Simulation summary

1. C10H24Br3HgN (#2): r2SCAN+rVV10 E_above_hull 62 meV/atom, cohesive energy (E_coh) 3.91 eV per atom, crystal density 2.52 g cm⁻³, formation energy per atom including spin-orbit coupling -0.237 eV per atom
2. IrLaGe3 (#107): r2SCAN+SOC (remark: The undoped crystal's own electrons and holes change the coefficient by 10 μV/K or more up to 10²¹ per cm³ at 300 K, up to 10²¹ at 600 K and up to 10²¹ at 900 K, and the second set's often at heavier doping and lower temperature too. Those values hang on the overlap, and on giving electrons and holes the same relaxation time. HSE06 gives these bands no gap) σa/τ (undoped, 300 K) 240 ×10¹⁸ per Ω m s, σa/τ (undoped, 600 K) 240 ×10¹⁸ per Ω m s, σa/τ (undoped, 900 K) 250 ×10¹⁸ per Ω m s, undoped conductivity σ along lattice vector c divided by scattering time τ at 300 K 330 ×10¹⁸ per Ω m s, undoped conductivity σ along lattice vector c divided by scattering time τ at 600 K 330 ×10¹⁸ per Ω m s, undoped conductivity σ along lattice vector c divided by scattering time τ at 900 K 330 ×10¹⁸ per Ω m s
3. PuLiH2Cl8 (#2): r2SCAN+rVV10 shifted to the HSE06 gap calculated optical absorption onset relative to Eg 0.44 eV, direct absorption onset at α = 10 μm⁻¹ 2.98 eV, linear absorption coefficient (direct transitions, 589 nm) 0.00 per μm, limiting efficiency of a 0.5-micrometre-thick solar cell based on the direct absorption spectrum 7.1 %
4. Y6P2TeSe3 (#12): DFT-r2SCAN interband contribution to ε2 at 0.5 eV 42, interband contribution to ε2 at 0.75 eV 48, interband contribution to ε2 at 1 eV 20, interband contribution to ε2 at 1.25 eV 8.5, interband contribution to ε2 at 1.5 eV 5.2, interband contribution to ε2 at 2 eV 2.8